r2SCAN run on Gd2Si2O7 [Pnma], (100) surface, ending in 2 O over Si finished: outer atoms move out from slab middle (O) = -0.13 Å
r2SCAN run on (0001) Ir3MgSi7 surface [R-3c, rhombohedral], a half-occupied layer of Mg termination above 3 Si finished: outer atoms move out from slab middle (Mg) = -0.35 Å
r²SCAN+rVV10 run on Sr2CaSbN [P4/mmm], (100) surface, ending in half a plane of SrCaN over SrSb finished: outer atoms move out from slab middle (Sr) = -0.18 Å, outer atoms move out from slab middle (Ca) = -0.12 Å, outer atoms move out from slab middle (N) = -0.12 Å
r2SCAN run on γ-Si3N4 [Fd-3m], (111) surface, ending in half a plane of Si over Si and 4 N finished: outer atoms move out from slab middle (Si) = -0.04 Å
r2SCAN run on (110) GaZnScY surface [F-43m, cubic], GaZnScY termination above GaZnScY finished: outer atoms move out from slab middle (Sc) = -0.07 Å, outer atoms move out from slab middle (Ga) = -0.05 Å, outer atoms move out from slab middle (Y) = 0.15 Å, outer atoms move out from slab middle (Zn) = -0.04 Å
r2SCAN run on (110) Al2GeO5 surface [Cmcm, orthorhombic], 2 O termination above O finished: outer atoms move out from slab middle (O) = 0.00 Å
r²SCAN+U run on (01-12) delafossite FeAgO2 surface [R-3m, rhombohedral], O termination above AgFe finished: outer atoms move out from slab middle (O) = -0.10 Å
r2SCAN run on Sc6InS3 [P21/m], (10-2) surface, ending in S over Sc finished: outer atoms move out from slab middle (S) = 0.19 Å
r2SCAN run on (100) K2NaN3H6 surface [P42/m, tetragonal], a half-occupied layer of K termination above Na finished: outer atoms move out from slab middle (K) = -0.39 Å
r2SCAN run on SiB3 [Imma], (010) surface, ending in half a plane of Si over Si finished: outer atoms move out from slab middle (Si) = -0.77 Å
r2SCAN run on (110) ordered Hf0.25Zr0.75C surface [Pm-3m, cubic], a half-occupied layer of Zr2C2 termination above HfZrC2 finished: outer atoms move out from slab middle (Zr) = -0.18 Å, outer atoms move out from slab middle (C) = -0.20 Å
r2SCAN run on (100) IrVSi surface [Pnma, orthorhombic], V termination above Ir finished: outer atoms move out from slab middle (V) = -0.23 Å